CeBr<sub>2</sub>Cl<sub>2</sub> (space group P2/c); r2SCAN+rVV10; bulk over shear modulus 2.31; longitudinal sound speed 2.08 km/s; transverse sound speed 1.09 km/s; mean sound speed 1.22 km/s; Debye temperature 113 K; minimum lattice thermal conductivity 0.23 W/(m K)
InCa<sub>3</sub>Sb<sub>2</sub>N (space group Immm); r2SCAN+rVV10 (remark: metallic, and in good metals electrons carry most of the heat); bulk over shear modulus 1.87; longitudinal sound speed 4.53 km/s; transverse sound speed 2.53 km/s; mean sound speed 2.82 km/s; Debye temperature 289 K; minimum lattice thermal conductivity 0.63 W/(m K)